Computed values

r²SCAN predicts that KRb3S2 [P-4m2] has a unit cell volume of 227.4 Å³ and a number of formula units Z of 1.
r²SCAN predicts that Sn2InNi4Sb [Pmm2] has a volume of the conventional unit cell of 129.8 Å³ and a number of atoms in the cell of 8.
PET-OMat-S+D3(BJ) (machine-learned potential) predicts that wurtzstannite CZTS has a unit cell volume of 312.5 Å³ and a number of atoms in the cell of 16.
r²SCAN predicts that Ga3InPSb3 [P1] has a volume of the unit cell of 224.4 Å³ and a number of formula units Z of 1.
r²SCAN predicts that TiMgLu2O6 [P2_1/c] has a unit cell volume (Z = 2) of 218.8 Å³.
r²SCAN gives AgCs2SbF6 [Fm-3m] a cell volume of 789.5 Å³, a number of atoms in the cell of 40 and a volume per atom of 19.74 Å³.
LDA predicts that PbS2 (lead(IV) sulfide) [P6_3mc] (remark: doubtful: it relaxed to a cell whose proportions differ from the given one's by over 8%) has a volume of the conventional unit cell (Z = 2) of 134.2 Å³.
rVV10 predicts that AlB3N2As2 [Pmm2] has a volume of the conventional unit cell (8 atoms) of 112.6 Å³.
PBEsol predicts that LuLiSiCO6 [R3] has a volume of the unit cell (hexagonal axes, 30 atoms) of 341.8 Å³ and a volume per atom of 11.39 Å³.
PBEsol predicts that vacancy-ordered double perovskite cesium hafnium bromide has a cell volume (36 atoms) of 1255 Å³ and a volume per atom of 34.85 Å³.
SevenNet-l3i5 (machine-learned potential) predicts that Ca2N2S [C2/c] has a unit-cell volume of 351.4 Å³ and a number of atoms in the cell of 20.
CHGNet 0.3.0 (machine-learned potential) predicts that Ag (silver) [Fm-3m] has a cell volume (4 atoms) of 71.94 Å³.
r2SCAN+D4 gives Ca2OBrI [C2/m] a cell volume (20 atoms) of 557.6 Å³ and a volume per atom of 27.88 Å³.
r2SCAN+D3(BJ) gives GeScSbSe [P3m1] a cell volume (4 atoms) of 120.0 Å³ and a volume per atom of 30.01 Å³.
r²SCAN predicts that HgAuK [Pnma] has a cell volume (12 atoms) of 331.4 Å³ and a volume per atom of 27.62 Å³.
HSE03 gives Zn3Pd2 [P-3m1] a unit cell volume of 81.65 Å³ and a number of atoms in the cell of 5.
r²SCAN predicts that MnCoZnTe3 [Imm2] has a unit cell volume of 345.0 Å³, a number of atoms in the cell of 12 and a volume per atom of 28.75 Å³.
r²SCAN predicts that Sn4Pd3RhSr2 [P-4m2] has a volume of the conventional unit cell of 229.4 Å³, a number of formula units Z of 1 and a volume per atom of 22.94 Å³.
r²SCAN gives Ag4Sc5Y [P4/mmm] a unit cell volume of 216.7 Å³ and a number of atoms in the cell of 10.
SevenNet-l3i5 (machine-learned potential) predicts that PdTeSe [P3m1] has a volume of the conventional unit cell (Z = 1) of 68.52 Å³ and a volume per atom of 22.84 Å³.
r²SCAN predicts that Cr2La3N6 [I4/mmm] has a unit cell volume (22 atoms) of 296.6 Å³.
r²SCAN gives Nb3Mo5 [Fmmm] a unit cell volume of 524.1 Å³, a number of formula units Z of 4 and a volume per atom of 16.38 Å³.
rev-vdW-DF2 gives InCu2Sr2 [Immm] a unit-cell volume of 256.8 Å³, a number of atoms in the cell of 10 and a volume per atom of 25.68 Å³.
PBEsol gives Nb2ZrHfO8 [Pmm2] a unit cell volume (12 atoms) of 127.5 Å³.
PBEsol predicts that Ni2NbTi3 [P4/mmm] has a unit cell volume of 85.85 Å³, a number of formula units Z of 1 and a volume per atom of 14.31 Å³.
r2SCAN+rVV10 gives IrPt4NiCu4Te11I4 [C2/m] a unit-cell volume (100 atoms) of 2618 Å³.
r²SCAN predicts that antiperovskite Mn3PdN [Pm-3m] (remark: not the ground state) has a unit-cell volume of 64.01 Å³ and a number of atoms in the cell of 5.
r2SCAN+U gives ZrMnO3 [R-3] a cell volume (hexagonal axes) of 369.9 Å³ and a number of formula units Z of 6.
r2SCAN+rVV10 predicts that Au2ZnF8 [P2_1/c] has a volume of the conventional unit cell of 294.1 Å³ and a number of atoms in the cell of 22.
PET-MAD-S 1.6 (machine-learned potential) gives GaSnMo6 [P4/mmm] a conventional cell volume of 127.5 Å³ and a number of atoms in the cell of 8.
r²SCAN predicts that NaCsC2 [Pmmn] has a cell volume V of 187.5 Å³ and a number of formula units Z of 2.
HSE06 predicts that AlCo2Hf [I4/mmm] (remark: doubtful) has a volume of the conventional unit cell (Z = 2) of 117.6 Å³ and a volume per atom of 14.71 Å³.